Sc$_5$HfN$_5$ in No. 12 was studied in r²SCAN, where its total spin moment equals 0.00 μB/formula unit.
Mg$_{13}$Ir$_3$ in No. 167 was studied in r²SCAN, where its total spin moment equals 0.00 μB/formula unit.
Within r²SCAN, ThMo$_2$N$_5$ in No. 59 is found to have a total spin moment of 0.00 μB/formula unit.
Within r²SCAN, La$_2$PbBi in No. 63 is found to have a total spin moment of 0.00 μB/formula unit.
Fe$_2$Mn in No. 164 was studied in PBEsol (remark: not the ground state), where its total spin moment equals 1.24 μB/formula unit.
ScHf6TaGe16 in P1 was studied in r²SCAN, where its total spin moment equals 0.00 μB/formula unit.
HgZn$_7$Te$_8$O$_{32}$ in No. 5 was studied in r²SCANh, where its total spin moment equals 0.00 μB/formula unit.
Within r²SCAN, Ag$_2$ZnO$_2$ in No. 92 is found to have a total spin moment of 0.00 μB/formula unit.
B2 NiMn in No. 221 was studied in WC, where its total spin moment equals 4.36 μB/formula unit.
PdPt$_2$Ag$_{12}$Au$_{21}$ in No. 2 was studied in r²SCAN, where its total spin moment equals 0.00 μB/formula unit.
Within r²SCAN, SrGe(BO$_3$)$_2$ in No. 148 is found to have a total spin moment of 0.00 μB/formula unit.
SrBiO$_2$Cl in No. 63 was studied in HSE06, where its total spin moment equals 0.00 μB/formula unit.
ZrTi$_3$Zn in No. 2 was studied in r²SCAN, where its total spin moment equals 0.00 μB/formula unit.
Within HLE17, CsGdTe$_4$ in No. 125 (remark: other calculations of this phase find no net moment) is found to have a total spin moment of 6.94 μB/formula unit.
Rh$_4$Co$_5$Ni in No. 187 was studied in LDA (remark: another spin order may be lower), where its total spin moment equals 5.49 μB/formula unit.
B-ditantalum pentoxide was studied in r²SCAN, where its total spin moment equals 0.00 μB/formula unit.
Within r²SCAN, Ba$_4$ScNb$_3$O$_{12}$ in No. 229 (remark: the magnetic order is undecided) is found to have a total spin moment of 0.61 μB/formula unit.
Mg$_2$Pr in No. 141 was studied in r²SCAN (remark: another spin order may be lower), where its total spin moment equals 2.51 μB/formula unit.
Cr$_4$ZnGa in No. 129 was studied in r²SCAN+rVV10 (remark: not the ground state; doubtful), where its total spin moment equals 0.26 μB/formula unit.
Li$_5$GaS$_4$ in No. 11 was studied in r²SCAN, where its total spin moment equals 0.00 μB/formula unit.
VCu$_3$ in No. 221 was studied in rVV10 (remark: another spin order may be lower), where its total spin moment equals 3.01 μB/formula unit.
GdScS$_3$ in No. 62 was studied in r²SCAN (remark: the magnetic order is undecided), where its total spin moment equals 0.00 μB/formula unit.
Within r²SCAN, Lu$_3$GaO$_6$ in No. 36 is found to have a total spin moment of 0.00 μB/formula unit.
LiZn4P3 in R-3m was studied in r²SCAN, where its total spin moment equals 0.00 μB/formula unit.
TiNb3P8 in Pm was studied in r²SCAN, where its total spin moment equals 0.00 μB/formula unit.
Within rSCAN, Mo3Fe3Ge2 in Pmmm (remark: another spin order may be lower) is found to have a total spin moment of 7.44 μB/formula unit.
Within HISS, Fe$_4$Pt$_3$Mn in No. 47 (remark: another spin order may be lower) is found to have a total spin moment of 18.31 μB/formula unit.
Within r²SCAN, LaRe$_3$CoB$_4$ in No. 2 is found to have a total spin moment of 0.00 μB/formula unit.
BaAg$_2$VS$_4$ in No. 23 was studied in AM05, where its total spin moment equals 1.00 μB/formula unit.
PrAlGe in No. 109 was studied in r²SCAN (remark: 4f moments left out), where its total spin moment equals 0.00 μB/formula unit.
Within r²SCAN+rVV10, half-Heusler HfCoSb is found to have a total spin moment of 0.00 μB/formula unit.
Within r²SCANh, YSc$_{17}$Ir$_6$O$_{36}$ in No. 1 is found to have a total spin moment of 0.00 μB/formula unit.